Computed values

At the r²SCAN+rVV10 level, P63/mmc Zn(10-10) on R-3 ZnPdF6(01-12) shows a shortest distance across of 1.94 Å and an interface dipole of -3.43 eV.
At the r²SCAN+rVV10 level, the tetragonal titanium trialuminide (001)/orthorhombic BaCu2Se2 (100) interface shows a shortest distance across of 2.33 Å and an interface dipole of -0.21 eV.
At the r²SCAN+rVV10 level, the hexagonal cobalt (10-10)/hexagonal copper(I) iodide (10-10) interface shows a shortest distance across of 2.40 Å and an interface dipole of -0.185 eV.
According to r²SCAN+rVV10, the trigonal zirconium ditelluride (0001)/monoclinic manganese phosphorus trisulfide (001) interface has a shortest distance across of 3.64 Å and an interface dipole of 0.10 eV.